First-principles data

compound  space group  system  functional  remark  result
hexagonal TaC  #189  -  HSE12  -  calculated bandgap 0.00 eV
monoclinic Au2Bi3  #11  -  r²SCAN+rVV10  -  real dielectric function ε_1(633 nm) -16; dielectric loss factor ε″ at 633 nm wavelength 20
I222 Ag2BaSnS4 (001)/F-43m BAs (110)  -  -  r²SCAN+rVV10 with HSE06 band edges  -  valence band step from BAs to Ag2BaSnS4 -0.14 eV; conduction band step from BAs to Ag2BaSnS4 -0.57 eV
hexagonal CaAl12O19  #194  Al 2p3/2 core level  HSE06  -  core-level binding energy referenced to the VBM 71.61 eV
stack with a mixed oxide of aluminum (50%) and terbium (50%) between amorphous SiO2 and amorphous HfO2  -  -  r2SCAN  a learned potential made the glass  shift in threshold voltage -0.133 V; Δt (thickness added to the stack) 2.29 Å; energy per cation relative to the crystalline oxide 0.155 eV
tetragonal YCuMnGe2  #119  -  r2SCAN  -  magnetic moment per atom 0.74 μ_B/atom
Y4SeS5  Immm  -  HSE06  -  calculated bandgap 1.22 eV
monoclinic K3BiO  #8  H in an interstitial position  r²SCAN+rVV10, against HSE06's band edges  -  donor ionization energy ΔE_D from the conduction band edge 0.82 eV; acceptor charge transition level referenced to the VBM 0.43 eV; depth of the defect's deepest level from the nearer band edge 0.43 eV; E_f(H_i⁺, E_F = E_VBM) 0.58 eV
monoclinic Sc5AsS5  #12  -  r2SCAN  -  perceptual lightness L* 51; colour parameter a* -3; CIELAB yellow-blue coordinate b* -11; CIELAB chroma C* 12
alpha-V2O5  Pmmn  Ta substituting for V, 1 in 8  r2SCAN  -  unit cell dimension a 3.582 Å; unit cell dimension b 11.76 Å; cell parameter along the c axis 4.200 Å; doped-site bond distance d_avg, averaged over the 5 nearest neighbours 1.935 Å; relative change in mean atomic volume -0.807 %
ScSi contact to GaP (110)  -  -  r²SCAN with HSE06 band edges  this method failed a lab check: a barrier's change between two contacts on one III–V crystal; this method failed a lab check: a barrier's change between two nitrides or other such compounds on Si or Ge  n-type Schottky barrier height 0.63 eV; p-type Schottky barrier height 1.61 eV
Hf4GaC2Se  P-6m2  -  PET-OMAD-S (machine-learned potential)  -  incompressibility 145 GPa
tetragonal FeGe2  #123  -  PBEsol  -  rigidity modulus 84 GPa; elastic modulus 210 GPa
orthorhombic Y3O4Br  #63  -  r2SCAN  -  a-axis hole mass m_h,a 1.5 m_e; hole mass along the b-axis 2.3 m_e; hole eff. mass (c direction) 6.4 m_e
rhombohedral Cr2GaC  #166  -  r2SCAN  -  interband part of Im ε(ω) at a photon energy of 3 eV 16; interband part of Im ε(ω) at a photon energy of 5 eV 13
rhombohedral CrGa(11-20)  #166  terminated by 2 Ga, with 2 Cr beneath  r2SCAN  -  surface energy σ 1.31 J m⁻²
YMg2Au4Al  R-3m  -  r2SCAN  -  4d orbital population per Y atom (occupied states) 2.3; Y 4d-band center vs. E_F (occupied states) -2.44 eV; 5d orbital population per Au atom (occupied states) 9.7; Au 5d-band center vs. E_F (occupied states) -5.25 eV; 3p orbital population per Al atom (occupied states) 2.8; Al 3p-band center vs. E_F (occupied states) -4.20 eV
cubic Co2PtS4  #227  temperature: 300 K  r2SCAN  -  third-order anharmonic force in classically sampled thermal configurations as a percent of the harmonic force 18; percent 4-phonon contribution to τ⁻¹ of heat-carrying phonons 4; percentage of lattice thermal conductivity from wave-like tunnelling 2
monoclinic TiAlN2  #8  -  MACE-MPA-0 (machine-learned potential)  -  incompressibility 192 GPa
TaCo4Al5  P4/mmm  -  r2SCAN  -  second-order elastic constant C33 292.3 GPa; second-order elastic constant C44 155.0 GPa; Poisson's ratio (Hill) 0.229; longitudinal wave velocity of the polycrystalline aggregate 6.923 km s⁻¹; transverse acoustic velocity v_T in polycrystalline form 4.107 km s⁻¹; Debye temperature from elastic constants 586.8 K
monoclinic PtGeS2Se  #12  -  optB88-vdW  -  cell volume per atom 23.2 Å³ per atom
tetragonal Cu3SnO4  #121  -  r²SCAN+U  -  perceptual lightness L* 41; colour parameter a* 0.00; CIELAB yellow-blue coordinate b* 1; CIELAB chroma C* 1
zinc blende TcN  -  -  HSE06+D3  -  cell volume per atom 11.4 Å³ per atom
orthorhombic SrPdP2O7  #74  -  r2SCAN  -  C11 77.8 GPa; C12 49.5 GPa; C13 38.2 GPa; C22 130 GPa; C23 56.5 GPa; C33 173 GPa
hexagonal NaAlAsH  #186  -  PBEsol  -  lowest optical phonon frequency at Γ (imaginary shown as negative) 58.38 cm-1
tetragonal AlVMoO6  #102  temperature: 300 K  r²SCAN+U  -  frequency at 50% cumulative lattice thermal conductivity 83 cm-1; frequency at 90% cumulative lattice thermal conductivity 269 cm-1
monoclinic RbMnF4·H2O  #15  -  r²SCAN+U  -  CBM effective mass 14.00 m_e
monoclinic Cu2IBr3  #6  -  HSE06  -  calculated minimum vertical gap between the valence and conduction bands 1.28 eV
rhombohedral Na3In3GeI8  #166  -  r²SCAN+rVV10  -  calculated bandgap 2.03 eV
tetragonal NbW4Mo5  #123  -  PET-OMat-S (machine-learned potential)  without LO-TO splitting  highest phonon wavenumber at q = 0 (without LO–TO splitting) 263 cm-1
Sr-hardystonite (Sr2ZnSi2O7)  -  -  r2SCAN  -  C11 164 GPa; C12 78.6 GPa; C13 61.1 GPa; C33 153 GPa; C44 43.4 GPa; C66 57.4 GPa
Pd (001)/ZrO2 (101) (tetragonal zirconia structure) stack  -  -  r²SCAN+rVV10  -  equilibrium interfacial distance d_0 1.73 Å